Simulation summary

Within r2SCAN+rVV10, the triclinic CuSeO$_{4}$·5H$_{2}$O (011) surface [P$\bar{1}$, #2] (terminated by O (out of OH$_{2}$), with 2 H (out of OH$_{2}$) and H beneath) is found to have a surface energy per unit area of 0.34 J/m^2.
Within r2SCAN meta-GGA, the orthorhombic CuYO$_{3}$ (010) surface [Pbcm, #57] (YO$_{2}$-terminated, with Cu beneath) is found to have a surface energy per unit area of 1.21 J/m^2.